Compound; Space group; Case; Method; Remark; Result
C2Sc3; R-3m; -; Meep, on r²SCAN+rVV10; -; "wire-grid polarisation extinction ratio for 365 nm light 19.1 dB; WGP transmission T (λ = 365 nm) 65 %"
Cs2UO4; I4/mmm; (100) surface, 6.6 Å film; r²SCAN+D3(BJ)-ATM; -; surface electron affinity χ 2.50 eV
ZnInGaO4; R3m; interstitial Ag, in the growth that favours it most; r²SCAN with HSE06 band edges; -; energy of defect formation with the Fermi level at the gap centre 2.83 eV
Ni3RhSi4; Pm; -; r2SCAN; -; "current spin polarization P (majority minus minority) 0.00 %; minimum plasma frequency over all directions 2.98 eV; maximum plasma frequency over all directions 4.74 eV; bulk resistivity times mean free path, ρ0λ 17.0 10⁻¹⁶ Ω m²; best-axis ρλ product 13.1 10⁻¹⁶ Ω m²; product of bulk resistivity and mean free path along the least favourable axis 32.5 10⁻¹⁶ Ω m²"
amorphous Zn57Ga32Hf11 oxide; -; -; r²SCAN with HSE06's shift; a learned potential made the glass; refractive index at 633 nm 1.986
NbSe8Zr3; R-3m; -; r²SCAN+rVV10; -; "shear modulus μ 19 GPa; Young's modulus (Y) 47 GPa"
Heusler AlHfNi2; -; -; vdW-DF3-opt1; -; V/N 13.8 Å³/atom
I4InNaRb2; P2/m; -; r²SCAN+rVV10; -; "Rb 4p PDOS per atom integrated over occupied states 6.0; occupied Rb 4p band center relative to the valence band maximum -10.72 eV; In 5s PDOS per atom integrated over occupied states 2.0; occupied In 5s band center relative to the valence band maximum -2.56 eV; In 5p PDOS per atom integrated over occupied states 1.0; I 5p PDOS per atom integrated over occupied states 5.6"